Simulation summary

formula; symmetry; theory; field gradient Vzz (Sr) [×10²¹ V/m²]; field gradient's asymmetry (Sr); quadrupole coupling size (Sr) [MHz]; highest NQR line (Sr) [MHz]; field gradient Vzz (Tl) [×10²¹ V/m²]; field gradient's asymmetry (Tl)
TlSr₄Sb₃O; I4/mcm; r2SCAN+rVV10; -6.54; 0.44; 48.3; 7.92; 22.5; 0.00